When a random alloy of Zr0.733Ti0.267N (Fm-3m) is calculated with DFT-r2SCAN, the volume per atom is 11.4 Å³ per atom.
We ran MACE-MPA-0 (machine-learned potential) on InAsP2Se6 (P2_1) (remark: doubtful: it relaxed to a cell whose proportions differ from the given one's by over 8%) and found that its incompressibility is 7 GPa.